Simulation summary

According to r2SCAN, a (100)-oriented half-Heusler titanium nickel tin surface (outermost layer Ni, subsurface TiSn and, on the other side, outermost layer TiSn, subsurface Ni) has a surface energy γ̄ (mean of top and bottom surfaces) of 2.09 J m-2 and an average tensile surface stress (τ11 + τ22)/2 of 1.7 N/m.

At the r2SCAN level, a (110)-oriented gold(III) phosphate surface (#15) (outermost layer half a plane of O, subsurface O, O, P, Au, P, O, O, 2 O and Au and, on the other side, outermost layer half a plane of O, subsurface Au, 2 O and O) shows a surface energy γ̄ (mean of top and bottom surfaces) of 1.15 J m-2 and an average tensile surface stress (τ11 + τ22)/2 of -0.6 N/m.